Computed values

Ru4Ni (space group No. 87) | PBEsol | unit-cell volume 128.8 Å³ | number of formula units Z 2 | volume per atom 12.88 Å³
ScTaCo4Ga2 (space group P-6m2) | r2SCAN | unit-cell volume (Z = 1) 111.7 Å³ | volume per atom 13.97 Å³
Cs2OsO2Cl4 (space group No. 12) | BEEF-vdW | unit-cell volume (18 atoms) 533.3 Å³
SrPt2Zn3 (space group No. 191) | r2SCAN | unit-cell volume (Z = 1) 110.1 Å³ | volume per atom 18.35 Å³
cubic perovskite barium metastannate | PBEsol | unit-cell volume 70.70 Å³ | number of atoms in the cell 5
In3AlN4 (space group No. 8) | GFN1-xTB (tight binding) | unit-cell volume 257.2 Å³ | number of formula units Z 2
CuZn2O3 (space group No. 8) | PBEsol | unit-cell volume (24 atoms) 279.3 Å³
Bi12In3TiO28 (space group P1) | r2SCAN | unit-cell volume 640.6 Å³ | number of formula units Z 1